First-principles data

Ti2Co (space group I4/mcm)
functional: GGA-PBEsol
unit cell volume: 172.2 Å³
number of formula units Z: 4

In4GaP2As3 (space group Imm2, #44)
functional: SOGGA11
unit cell volume: 531.5 Å³
number of atoms in the cell: 20
volume per atom: 26.58 Å³

Se3S (space group P1, #1)
functional: LDA
remark: doubtful: it relaxed to a cell whose proportions differ from the given one's by over 8%
unit cell volume: 99.16 Å³
number of formula units Z: 1

AlBi2TiO6 (space group R3, #146)
functional: GGA-PBEsol
unit cell volume (hexagonal axes, Z = 3): 348.0 Å³
volume per atom: 11.60 Å³

AlGa2YN4 (space group I-4, #82)
functional: HSE06
unit cell volume: 201.0 Å³
number of atoms in the cell: 16

In3Te2 (space group R-3m)
functional: r²SCAN
unit cell volume (hexagonal axes, 15 atoms): 464.1 Å³

WHfO5 (space group I4mm, #107)
functional: GGA-PBE
unit cell volume (14 atoms): 275.3 Å³

Ga2SbF (space group P-6m2)
functional: LDA
unit cell volume: 183.3 Å³
number of formula units Z: 2

KAgFeSe2 (space group Cccm)
functional: r²SCAN
unit cell volume: 488.6 Å³
number of formula units Z: 4

TaNbW2Si8 (space group P-1)
functional: GGA-PBEsol
unit cell volume: 166.5 Å³
number of formula units Z: 1

TlNiO3 (space group R3)
functional: r²SCAN+U+rVV10
unit cell volume (hexagonal axes): 321.0 Å³
number of formula units Z: 6
volume per atom: 10.70 Å³

Ag2PdSc3 (space group P4/mmm, #123)
functional: GGA-PBEsol
unit cell volume: 112.1 Å³
number of formula units Z: 1
volume per atom: 18.68 Å³

WMoSe4 (space group Cm)
functional: PET-OMat-S+D3(BJ) (machine-learned potential)
unit cell volume: 238.1 Å³
number of formula units Z: 2

AlAgS2 (space group R-3m, #166)
functional: GGA-PBEsol
unit cell volume (hexagonal axes): 231.3 Å³
number of atoms in the cell: 12

MnCs2Cl6 (space group Fm-3m, #225)
functional: GGA-PBEsol
unit cell volume: 1034 Å³
number of atoms in the cell: 36
volume per atom: 28.72 Å³

Zn6Hg4Cd2Te9Se3 (space group Fmm2, #42)
functional: Stillinger-Weber (force field)
unit cell volume (96 atoms): 2824 Å³